First-principles data

Task: estimate the DFT-r2SCAN result for orthorhombic EuRuO4 [Pbcn, orthorhombic].
Answer: distance to the next valence band of its spin 0.00 eV

Task: estimate the r2SCAN with spin–orbit coupling result for tetragonal YMnGe [P4/nmm, tetragonal].
Answer: magnetic anisotropy constant 0.54 MJ/m³ and magnetic anisotropy energy 0.20 meV per magnetic atom